1. GaGeSb (space group R3̄m): r²SCAN+rVV10 electronic density of states at the Fermi level N(EF) 0.061 per eV per atom
2. YPdAuSn (space group F4̄3m): r2SCAN electronic density of states at the Fermi level N(EF) 0.34 per eV per atom
3. Mn₂Pd₃Au₂ (space group C2/m): r2SCAN electronic density of states at the Fermi level N(EF) 0.38 per eV per atom
4. Mg₂Ga₅Al₂ (space group P1̄): r2SCAN electronic density of states at the Fermi level N(EF) 0.34 per eV per atom
5. Zr2Te3 (space group C2/m): r²SCAN+rVV10 electronic density of states at the Fermi level N(EF) 0.54 per eV per atom
6. Mg₅GaSn₄ (space group P4/mmm): r2SCAN electronic density of states at the Fermi level N(EF) 0.39 per eV per atom
7. Ba₅Al₄Bi₅ (space group P4nc): r²SCAN+rVV10 electronic density of states at the Fermi level N(EF) 0.55 per eV per atom
8. AgGa₄Bi (space group C2/m): r2SCAN electronic density of states at the Fermi level N(EF) 0.29 per eV per atom